Computed values

With DFT-r2SCAN, we obtain for RaMn2ThO6 (P4/mmm) a volume increase of the magnetic state relative to the nonmagnetic state of 7.27 % and a Σ_M of 2.21 %.